formula	symmetry	theory	unit-cell volume (hexagonal axes) [Å³]	number of atoms in the cell
delafossite ScCuO₂	No. 166	hybrid DFT (HSE06)	153.4	12